First-principles data

With TM, we obtain for NbO4Sc (Cmc21) a conventional cell volume of 302.7 Å³ and a number of formula units Z of 4. Calculations on HfSSe (P-3m1) with SevenNet-l3i5+D3(BJ) (machine-learned potential) yield a conventional cell volume (Z = 4) of 275.5 Å³ and a volume per atom of 22.96 Å³. With HSE, we obtain for Be3Mg4S6Se (R3m) a conventional cell volume (hexagonal axes, Z = 3) of 811.2 Å³ and a volume per atom of 19.31 Å³. Calculations on Br2Ca2FH (P-4m2) with GGA-PBEsol (remark: doubtful: it relaxed to a cell whose proportions differ from the given one's by over 8%) yield a conventional cell volume (Z = 1) of 117.5 Å³. Calculations on In2O8TaV (Amm2) with revPBE yield a conventional cell volume (Z = 2) of 362.5 Å³ and a volume per atom of 15.11 Å³. With r2SCAN+rVV10, we obtain for Cl6IrK2Li (P-3m1) a conventional cell volume (Z = 1) of 237.7 Å³. Calculations on P2RuTi (P-6m2) with r²SCAN yield a conventional cell volume (4 atoms) of 58.64 Å³. With r²SCAN, we obtain for BaSb2 (P21/c) a conventional cell volume (Z = 6) of 700.6 Å³ and a volume per atom of 38.92 Å³. With r²SCAN, we obtain for FH2Li3 (P-3m1) a conventional cell volume of 48.21 Å³ and a number of atoms in the cell of 6. With r²SCAN, we obtain for Pd2Si (Fm-3m) a conventional cell volume (12 atoms) of 183.7 Å³. Calculations on w-BN (P63mc) with PET-MAD-S 1.6 (machine-learned potential) yield a conventional cell volume (Z = 2) of 23.56 Å³. Calculations on Bi3SbSe2Te4 (Pm) with PET-OMAD-S+D3(BJ) (machine-learned potential) yield a conventional cell volume of 293.6 Å³, a number of atoms in the cell of 10 and a volume per atom of 29.36 Å³.